Computed values

Crystal  Space group  Case  measured  Functional  Result
TiMo3  No. 10  in the unit cell of WMo3  -  GGA-PBEsol  mean distance to the nearest neighbour 2.696 Å; mean distance from the Ti site to its 8 nearest neighbours 2.718 Å
wurtzite-derived Mg2SbN3  No. 36  -  -  HSE  computed band gap 2.77 eV
MnMoO4  No. 216  -  MnMoO4 (C2/m): density 4.05 g/cm³  r²SCAN+U  density 2.16 g/cm³
Mg2SiO4  No. 227  +0.8% [001] uniaxial strain  unstrained Mg2SiO4 (forsterite, Pnma): band gap 8.7 eV (300 K, normal-incidence specular reflectance)  HSE06@PBE  computed smallest direct gap 6.893 eV
baddeleyite-type NbNO  No. 14  under biaxial strain of -1.5% in the (001) plane  -  GGA-PBEsol  energy relative to the unstrained cell 8.217 meV/atom; mean in-plane stress, positive in tension -8.120 GPa
LaSnSbO6  No. 182  -  -  r²SCAN  net magnetic moment 0.00 μB per atom
Li2Tl2OBr2  No. 139  -  -  rev-vdW-DF2  formation energy -1.20 eV per atom
TlBiTe2  -  (11-20)-oriented film, roughly 11 Å in thickness, outermost Bi sites occupied by Lu  -  PW91  ionization potential 4.47 eV
Lu4ReTe2  No. 140  wavelength: 633, thickness: 10  -  r²SCAN+rVV10  yellowness b* 1; chroma C* 5; share of sunlight that a flat surface absorbs 58 %; transmittance of daylight through a film 10 nm thick 35 %; width of the hyperbolic range of photon energy 0.44 eV; contrast of the reflectance between polarisations at 633 nm 6 points
MoSTe  -  free-standing 2D crystal, bilayer, parallel stacking, Te over Mo  -  PBE+D3(BJ)  binding energy of the two layers 0.551 J/m²
Ba3Br5F  No. 38  -  -  r²SCAN+rVV10  static dielectric constant 11.2
Zr2Se3S3  No. 6  -  -  r²SCAN+rVV10  static dielectric constant 10.9